{"formula": "LaLiBi2", "sg": "P4/nmm", "xc": "r2SCAN", "calculated density [g/cm3]": 8.133, "avg. NN distance rNN [Å]": 3.086, "lattice parameter a [Å]": 4.512, "c-axis lattice parameter [Å]": 11.31, "average nearest-neighbor distance at the 4-coordinate Li site [Å]": 2.884}
{"formula": "amorphous 68.8SnO₂–13.1Ga₂O₃–11.9In₂O₃–6.2ZnO (mol%)", "xc": "r2SCAN+rVV10", "remark": "a learned potential made the glass", "mass density (ρ) [g/cm3]": 6.281, "Young's modulus [GPa]": 116.254, "average coordination number of the cations": 5.419, "average bond distance [Å]": 2.047, "formation energy per atom (E_form) [eV per atom]": -1.784}
{"formula": "SO2Cl2", "sg": "Fdd2", "xc": "r2SCAN+rVV10", "calculated density [g/cm3]": 2.16}
{"formula": "amorphous As₂₁Ge₂₁S₅₈", "xc": "r2SCAN+rVV10", "remark": "a learned potential made the glass", "mass density (ρ) [g/cm3]": 3.06}